{"formula": "orthorhombic Cu2CaO3", "sg": "Pmmn", "xc": "PET-OMAD-S (machine-learned potential)", "cell volume (Z = 2) [Å³]": 145.0, "volume per atom [Å³]": 12.08}